Simulation summary

1. Ru2MnAs (Fm-3m): DFT (LDA) (remark: other calculations of this phase find no net moment) total magnetic moment 3.92 μB/formula unit
2. IrHf3C2 (Cmcm): DFT (r2SCAN) total magnetic moment per formula unit 0.00 μB
3. VAlAs2I2 (Amm2): DFT (LDA) total spin moment 0.00 μB/formula unit
4. Sn2Co4Fe3 (P-3m1): PBEsol+SOC (remark: another spin order may be lower) net moment m per formula unit 13.20 μ_B
5. Ag2RbTe2 (P2_1/m): r2SCAN+rVV10 total magnetic moment 0.00 μB per formula unit
6. LuNaCl4 (Pbcn): DFT (r2SCAN) total spin moment 0.00 μB/formula unit
7. Fe5ZnO8 (F-43m): r2SCAN+U total spin moment per formula unit 16.00 μB
8. Cu2Lu3CsTe6 (P-3m1): r2SCAN+rVV10 magnetic moment 0.00 μB per formula unit
9. SrInRhO4 (P21/m): DFT (r2SCAN) total magnetic moment 0.00 μB per formula unit
10. Au2SbI (C2/m): r2SCAN+rVV10 magnetic moment 0.00 μB per formula unit
11. Re2SeTe3 (P3m1): DFT (PBE) (remark: doubtful; another spin order may be lower) total magnetic moment per formula unit 1.40 μB
12. Cu10MoV (C2/m): optPBE-vdW (remark: doubtful; another spin order may be lower) magnetic moment 1.73 μB per formula unit
13. GdYS3 (Pnma): DFT (r2SCAN) magnetic moment per formula unit 0.00 μB
14. IrLaSi (P2_13): DFT (PBE) total magnetic moment 0.00 μB per formula unit
15. In2HgO4 (Fd-3m): DFT (r2SCAN) total magnetic moment 0.00 μB per formula unit
16. PtVSe2Te2 (P2/m): r2SCAN+rVV10 (remark: another spin order may be lower) net magnetic moment 1.68 μB per formula unit
17. Zr4ScSi3 (I4/mcm): DFT (r2SCAN) magnetic moment per formula unit 3.11 μB
18. Li4Al3Sb2Te2I3 (I-4m2): r2SCAN+rVV10 magnetic moment 0.00 μB per formula unit
19. Ga5Co4Mn (P4/mmm): DFT (r2SCAN) magnetic moment 0.00 μB per formula unit
20. Mn2PbI6 (C2/m): optB88-vdW+U (remark: other calculations of this phase find no net moment) total magnetic moment 10.00 μB/formula unit
21. Cr3Al (R-3m): DFT (r2SCAN) total magnetic moment 0.00 μB per formula unit
22. Li2ClF3 (C2/m): r2SCAN+rVV10 total magnetic moment per formula unit 0.00 μB
23. CsKMn2P2 (P4/nmm): DFT (r2SCAN) magnetic moment 0.00 μB/formula unit
24. SnTlV2Ti7C8 (P3m1): DFT (r2SCAN) magnetic moment per formula unit 0.00 μB